orthorhombic Ni-In compound Ni3In in #59 by DFT (r2SCAN) -> cell volume per atom 12.7 Å³ per atom